Calculated properties

compound, space group, functional, remark, result
PtTe, Cmcm, HISS+SOC, -, cell volume (8 atoms) 175.1 Å³
MgAl2S4, Imma, r2SCAN, -, cell volume (Z = 4) 520.5 Å³
Ag3ScF12, R-3, r2SCAN+rVV10, -, cell volume (hexagonal axes) 651.8 Å³; number of formula units Z 3; volume per atom 13.58 Å³
Sr6Ni3O10, Immm, r2SCAN, -, cell volume (38 atoms) 524.4 Å³
U2Si, Pnma, r2SCAN, -, cell volume 243.6 Å³; number of formula units Z 4
CaAl2ZrO6, P4/mmm, PBE, -, cell volume (Z = 1) 99.94 Å³
Ba8Bi15PO48, P312, r2SCAN, -, cell volume 1233 Å³; number of atoms in the cell 72
IrSn, P21/c, PET-OMat-S (machine-learned potential), -, cell volume 144.6 Å³; number of atoms in the cell 8; volume per atom 18.08 Å³
FeAsS, P21/c, PBEsol, -, cell volume (Z = 4) 166.6 Å³; volume per atom 13.88 Å³
ordered Si0.5Ge0.5, Cm, PBEsol, -, cell volume 514.8 Å³; number of atoms in the cell 24
VSSe, P3m1, r2SCAN+D3(BJ), -, cell volume 226.2 Å³; number of formula units Z 4
WMo3S4Te4, P3m1, rev-vdW-DF2, -, cell volume 258.6 Å³; number of atoms in the cell 12
NaBrF6, R-3m, PBEsol+D3(BJ), -, cell volume (hexagonal axes) 355.2 Å³; number of atoms in the cell 24
Cu2HfS2Se, C2/m, r2SCAN, -, cell volume 476.3 Å³; number of atoms in the cell 24; volume per atom 19.85 Å³
K2ZnMn2O6, C2221, PBE+U, -, cell volume 731.3 Å³; number of atoms in the cell 44
C15 YbPt2, -, PET-OMat-S (machine-learned potential), -, cell volume (Z = 8) 443.6 Å³
CsSbS2, P21/c, r2SCAN0, -, cell volume (Z = 4) 544.3 Å³
CuIn, P63/mmc, HSE06, -, cell volume (4 atoms) 76.49 Å³
ZrMn6GaPb5, P-6m2, r2SCAN, not the ground state, cell volume (Z = 1) 267.1 Å³
Pb3MgSnTe5, R3m, PBEsol, -, cell volume (hexagonal axes) 943.5 Å³; number of atoms in the cell 30
Al5PAs3Sb, R3m, PBEsol, -, cell volume (hexagonal axes) 705.5 Å³; number of formula units Z 3
Sr2Sc2O5, C2/m, N12, -, cell volume 262.0 Å³; number of formula units Z 2
Cs6Tl4Ca5Cl20, P1, r2SCAN+rVV10, -, cell volume 1177 Å³; number of formula units Z 1
Cs2LiInCl6, R-3m, MACE-MPA-0 (machine-learned potential), -, cell volume (hexagonal axes) 1776 Å³; number of atoms in the cell 60